With r2SCAN, we obtain for amorphous Si71Sr29 oxynitride with 59% N (remark: a learned potential made the glass) a static dielectric constant of 9.784.
With r2SCAN and r2SCAN+rVV10, we obtain for GeSbTe (Pnna, #52) an electronic dielectric constant of 12.8, an ionic permittivity of 2.60, a n of 3.58, a birefringence of 0.221, a R (below Eg) of 0.318 and an electronic polarizability volume of 18.5 Å³ per formula unit.